With DFT-r2SCAN, we obtain for Al₄PtSi (#123) a volume of the conventional unit cell (6 atoms) of 104.3 Å³.